Calculated properties

* NiSr₂SO₆ (I4/m, No. 87): SevenNet-0+D3(BJ) (machine-learned potential) (remark: doubtful) B0 144 GPa
* NbS2F2 (P-1): SevenNet-l3i5+D3(BJ) (machine-learned potential) B0 33 GPa
* Zr4ZnAlN2 (P-6m2): r2SCAN B0 145 GPa
* Ta2VN3 (P-6): PET-OMat-S (machine-learned potential) B0 281 GPa
* SnPbSr₂Te₄ (R3̄m, No. 166): r2SCAN+rVV10 B0 40 GPa
* YGaH6 (Fm-3m): SevenNet-0 (machine-learned potential) B0 28 GPa
* ScAgSe2 (P-3m1): r2SCAN B0 69 GPa
* Er₂AsO₂ (I4/mmm, No. 139): SevenNet-l3i5 (machine-learned potential) B0 74 GPa